Simulation summary

Q: What does r2SCAN give for cubic SrPd3Rh4O12 (Im-3)?
A: The logarithmic volume derivative of the magnetic moment is 0.83 and the K is 230 GPa.